Computed values

RhSn (space group P6/mmm) by r2SCAN meta-GGA => permittivity at 633 nm (ε1) -1.4, permittivity at 633 nm (ε2) 21
PN2H (space group P2_12_12_1) by HSE06 hybrid DFT => volume 9.8 Å³ per atom
HgBeTe2 (space group P-4m2) by r2SCAN+rVV10 => electron effective mass 0.25 electron masses
Cs2CePd3S6 (space group Fmmm) by r2SCAN+rVV10 => energy above hull 0.0 meV/atom, cohesive energy 4.35 eV/atom, density 4.84 g/cm³
C4H12N2O8SeU (space group C2/m) by r2SCAN+rVV10 shifted to the HSE06 gap => refractive index at long wavelengths 1.66, electronic permittivity 2.75, refractive index at 589 nm 1.68, birefringence at long wavelengths 0.055, birefringence at 589 nm 0.067, Abbe number 37
Ag2HgSnTeSe3 (space group P1) by HSE06 hybrid DFT => formation energy -0.32 eV per atom
HfZrS (space group C2/m) by HSE06 hybrid DFT => calculated band gap 0.00 eV
Rb5GdCr4O16 (space group P2/m) by r2SCAN meta-GGA => field gradient Vzz (Gd) -22.0 ×10²¹ V/m², field gradient's asymmetry (Gd) 0.18, quadrupole coupling size (Gd) 674 MHz, highest NQR line (Gd) 339 MHz
AgMnIn4S8 (space group R3m) by r2SCAN meta-GGA => density 4.69 g/cm³
Y2PtZn (space group Fm-3m) by r2SCAN meta-GGA => states at the Fermi level 0.45 per eV per atom
HgNb2Te4 (space group P3m1) by r2SCAN+rVV10 => magnetic moment 0.00 μB per atom
α-Cs2CdI4 (space group P2_1/m) by r2SCAN+rVV10 => energy above hull 0.0 meV/atom, cohesive energy 2.59 eV/atom, density 4.43 g/cm³, formation energy with spin-orbit coupling -1.339 eV/atom
Ag4SrCS (space group P-6m2) by MACE-MPA-0 (machine-learned potential) => volume 21.6 Å³ per atom
I41md NbP(001) on Fm-3m Yb(100) by r2SCAN+rVV10 => shortest distance across 2.94 Å
AuSb3O6 (space group P2/m) by HSE06 hybrid DFT => calculated band gap 1.19 eV
germanium (100) (Fd-3m)/Sr3Ti2O7 (001) (I4/mmm) interface by r2SCAN+rVV10 => work of separation 1.40 J/m², shortest distance across 1.98 Å, interface dipole 3.44 eV